Within r²SCAN+rVV10, the (0001) surface of Mo2CCl2 [P-3m1] is found to have a surface ionization energy of 4.79 eV. orthorhombic ScRhSi₃ [Cmmm] was studied in r2SCAN meta-GGA, where its resistivity times mean free path along worst axis equals 34.0 ×10⁻¹⁶ Ω m².